- CaIrO3-type alumina (No. 63), pressurized to 1.5 GPa: GLLB-SC orientationally averaged effective hole mass (harmonic average) 1.094 m₀
- C18H16N2O4 (No. 2): rVV10 (remark: doubtful) orientationally averaged effective hole mass (harmonic average) 4.472 m₀